r2SCAN gives Mg₂Zr₃C₂O₃ (P3m1, no. 156) a unit cell volume of 127.4 Å³ and a number of formula units Z of 1.
PBEsol predicts that Mg₃Hg₃Se₄Te₂ (P3m1, no. 156) has a unit cell volume (Z = 1) of 355.4 Å³.
PBEsol predicts that TiTaW2 (P4/mmm) has a unit cell volume of 64.28 Å³ and a number of atoms in the cell of 4.
rSCAN gives Nb₂As₃ (C2/m, no. 12) a unit cell volume of 389.8 Å³ and a number of formula units Z of 4.
rev-vdW-DF2 predicts that Al₄P₃As (P3m1, no. 156) has a unit cell volume of 171.5 Å³, a number of atoms in the cell of 8 and a volume per atom of 21.44 Å³.
PBE gives TiWAl₂Ru₂ (Imm2, no. 44) a unit cell volume (12 atoms) of 179.3 Å³.
r2SCAN+rVV10 predicts that zincblende cadmium sulfide has a unit cell volume of 200.2 Å³, a number of atoms in the cell of 8 and a volume per atom of 25.03 Å³.
PBEsol predicts that KBiHf₂O₆ (I-42m, no. 121) has a unit cell volume of 265.8 Å³ and a number of formula units Z of 2.
PBEsol gives Cu3Au-type Pt₃Zn a unit cell volume of 58.21 Å³, a number of atoms in the cell of 4 and a volume per atom of 14.55 Å³.
MACE-MPA-0+D3(BJ) (machine-learned potential) gives SnSiC₂ (P6₃mc, no. 186) a unit cell volume of 106.0 Å³ and a number of formula units Z of 2.
MACE-MPA-0 (machine-learned potential) predicts that MgCdO₂ (Pmmn, no. 59) has a unit cell volume of 93.54 Å³ and a number of formula units Z of 2.
r2SCAN+rVV10 predicts that C₁₇H₁₄Cl₂O₄ (P-1, no. 2) has a unit cell volume (74 atoms) of 762.2 Å³.
r2SCAN+SOC predicts that InGa₂AsSb₂ (P3m1, no. 156) has a unit cell volume (6 atoms) of 173.5 Å³ and a volume per atom of 28.91 Å³.
PET-OMat-S (machine-learned potential) gives Ba₂IrNiZn₆ (R-3m, no. 166) a unit cell volume (hexagonal axes) of 669.6 Å³ and a number of atoms in the cell of 30.
SevenNet-0 (machine-learned potential) predicts that TlAlZr₂O₆ (Amm2, no. 38) has a unit cell volume of 382.1 Å³, a number of atoms in the cell of 20 and a volume per atom of 19.10 Å³.
SevenNet-l3i5 (machine-learned potential) predicts that IrRhCoCu (P3m1, no. 156) has a unit cell volume of 52.38 Å³ and a number of atoms in the cell of 4.
PBEsol gives BaAgAl2 (R-3m) a unit cell volume (hexagonal axes) of 312.6 Å³, a number of atoms in the cell of 12 and a volume per atom of 26.05 Å³.
r2SCAN+rVV10 predicts that α-platinum dioxide (P-3m1, no. 164) has a unit cell volume of 33.96 Å³, a number of atoms in the cell of 3 and a volume per atom of 11.32 Å³.
r2SCAN+U+rVV10 predicts that NaCaTiCl₆ (C2/c, no. 15) has a unit cell volume of 900.0 Å³ and a number of atoms in the cell of 36.
r2SCAN predicts that rock-salt MnO (Fm-3m) has a unit cell volume (8 atoms) of 86.08 Å³.
MACE-MPA-0 (machine-learned potential) predicts that PbSrZr2O6 (Amm2) has a unit cell volume (Z = 2) of 301.3 Å³.
MS1 gives wurtzite cadmium telluride (P6₃mc, no. 186) a unit cell volume (4 atoms) of 140.6 Å³.
r2SCAN gives KBa₂AsO₅ (Immm, no. 71) a unit cell volume (Z = 2) of 290.3 Å³ and a volume per atom of 16.13 Å³.
r2SCAN gives ScMoN2 (P63/mmc) a unit cell volume (8 atoms) of 83.52 Å³.
PBEsol gives Al2NP (R-3m) a unit cell volume (hexagonal axes, 12 atoms) of 141.7 Å³.
r2SCAN-L gives HfAlC₂ (P4/mmm, no. 123) a unit cell volume (4 atoms) of 45.62 Å³ and a volume per atom of 11.41 Å³.
WC predicts that CsRb₂TlCl₆ (R3, no. 146) has a unit cell volume (hexagonal axes) of 1048 Å³ and a number of formula units Z of 3.
r2SCAN predicts that Sr₂P (R-3m, no. 166) has a unit cell volume (hexagonal axes, Z = 3) of 386.3 Å³.
r2SCAN predicts that Hg₂FePd₃Se₆ (P-3m1, no. 164) has a unit cell volume (12 atoms) of 252.6 Å³.
r2SCAN+rVV10 gives hafnium tetrabromide (HfBr₄) (P2/c, no. 13) a unit cell volume (Z = 2) of 317.4 Å³.
PBEsol gives Au₃Pd₄Sn₂ (P-3m1, no. 164) a unit cell volume (Z = 1) of 177.5 Å³ and a volume per atom of 19.72 Å³.
PET-OMAD-S (machine-learned potential) predicts that magnesium bromide (MgBr₂) (I-42d, no. 122) has a unit cell volume of 404.7 Å³ and a number of atoms in the cell of 12.